{"formula": "cubic lanthanum cobaltite", "sg": "Pm3̄m, No. 221", "xc": "DFT-r2SCAN", "remark": "the crystal is unstable", "decomposition energy per O₂ released [eV per molecule]": 4.47}